Computed values

Crystal & Space group & Method & Remark & Result \\
\hline
Sr2Ge3O8 & C2/m & HSE06 & - & net moment per formula unit 0.00 μB \\
K$_3$CeP$_2$S$_8$ & #14 & HSE06 & - & net magnetic moment per f.u. 1.00 μB \\
La$_2$NiPtO$_6$ & #148 & r2SCAN & - & net magnetic moment per f.u. 0.00 μB \\
Bi2Pt2AuTe4 & C2/m & r2SCAN+D4 & - & total spin moment 0.00 μB/formula unit \\
YMn2Co2 & I4/mmm & r2SCAN & not the ground state & net magnetic moment 6.14 μB/formula unit \\
PtSbAs & P213 & PBE & - & net moment per formula unit 0.00 μB \\
LuAl3Te6 & P-31c & r2SCAN+rVV10 & - & magnetic moment per formula unit 0.00 μB \\
Ni6Cu3Ga2Si & I4/mmm & r2SCAN & - & magnetic moment 0.00 μB per formula unit \\
Co4Fe3Ni & P-4m2 & HSE12s & another spin order may be lower & total spin moment 17.45 μB/formula unit \\
MnNiAs & #62 & r2SCAN & - & net magnetic moment 4.0 μB/formula unit \\
Na2SnBr4 & Cmmm & r2SCAN+rVV10 & - & magnetic moment 0.00 μB per formula unit \\
Tl$_2$Mn$_3$Te$_6$ & #12 & r2SCAN+rVV10 & - & net moment 11.21 μB/formula unit \\
Tl$_2$MnSnTe$_4$ & #121 & WC & - & net magnetic moment 0.00 μB per formula unit \\
Ni$_9$H & #139 & r2SCAN & the magnetic order is undecided & total spin moment per formula unit 6.11 μB \\
PdMnO$_3$ & #51 & PBE+U & - & total magnetic moment 0.00 μB per formula unit \\
Ni$_2$Pt & #164 & r2SCAN+rVV10 & another spin order may be lower & net magnetic moment 1.88 μB per formula unit \\
RuCo$_5$ & #189 & PBEsol & another spin order may be lower & net magnetic moment 5.89 μB/formula unit \\
Eu$_3$IrO$_7$ & #63 & r2SCAN & - & net moment per formula unit 16.00 μB \\
K2TeO4 & I4/mmm & r2SCAN+rVV10 & - & net moment 0.00 μB/formula unit \\
Li2Fe2TeO6 & C2/m & r2SCAN & - & net magnetic moment per f.u. 0.00 μB \\
Co2BiSbO6 & R-3 & WC & another spin order may be lower & magnetic moment 6.00 μB per formula unit \\
TiAgF$_6$ & #2 & TM & other calculations of this phase find no net moment & magnetic moment 1.00 μB per formula unit \\
LuZr$_5$Ga$_4$ & #83 & r2SCAN & - & magnetic moment 0.76 μB/formula unit \\
Sr$_4$Mn$_3$O$_8$Cl$_2$ & #139 & r2SCAN+U+rVV10 & - & total spin moment per formula unit 0.00 μB \\